Calculations on amorphous Si90Al10 oxynitride with 90% N with r²SCAN+rVV10 (remark: a learned potential made the glass; this method failed its lab check; its conductivities tend to be low) yield a thermal conductivity (Allen-Feldman, 100 K) of 0.502 W/(m·K), a thermal conductivity (Allen-Feldman, 150 K) of 0.824 W/(m·K), a thermal conductivity (Allen-Feldman, 200 K) of 1.08 W/(m·K), a thermal conductivity (Allen-Feldman, 250 K) of 1.27 W/(m·K), a thermal conductivity (Allen-Feldman, 400 K) of 1.61 W/(m·K) and a thermal conductivity (Allen-Feldman, 500 K) of 1.73 W/(m·K).
Calculations on NpRb5O6 in C2/m with DFT-r2SCAN yield an elastic stiffness C46 of -2.6 GPa.
Calculations on PbBaF6 in R-3 with r²SCAN shifted to the HSE06 gap yield a direct optical absorption onset E_onset at 1 μm⁻¹ of 5.52 eV, a calculated absorption onset relative to the band gap of 0.16 eV, a direct optical absorption onset E_onset at 10 μm⁻¹ of 6.01 eV, a direct optical absorption coefficient α at λ = 589 nm of 0.00 per μm and an ideal solar cell efficiency for a 0.5 μm thick absorber with direct absorption only of 0.0 %.
Calculations on MgSc2C in R-3m with DFT-r2SCAN yield an average Sc Bader charge of 1.50 e, an average Mg Bader charge of -0.69 e and an average C Bader charge of -2.31 e.